Calculated properties

Ta2TiMoSi4 in Pmm2, -1% uniaxial strain along [010]; r2SCAN; longest Mo bond length in the first coordination shell 2.572 Å; average lateral strain 0.486 %
MnP-type MoAs in Pnma, -1% biaxial strain in the (001) plane; r2SCAN; longest Mo bond length in the first coordination shell 2.686 Å; out-of-plane strain ε⊥ for the (001) orientation 0.870 %